Calculated properties

strained cells' levels (r2SCAN, without spin-orbit coupling) gives BBrMg2N2 (space group C2/c, no. 15) a deformation potential constant for holes of 2.0 eV.
strained cells' levels (r2SCAN, without spin-orbit coupling) gives AgAlMg2Te4 (space group I-42m, no. 121) a deformation potential constant for holes of 0.7 eV.
strained cells' levels (r2SCAN, without spin-orbit coupling) gives Sr3P2 (space group I-42d) a deformation potential constant for holes of 1.9 eV.
strained cells' levels (r2SCAN, without spin-orbit coupling) gives Ag7Br3Te2 (space group Cmc21, no. 36) a deformation potential constant for holes of 3.0 eV.